Simulation summary

When liberite (Li2BeSiO4) is calculated with r²SCAN+rVV10, the net moment is 0.00 μB/atom.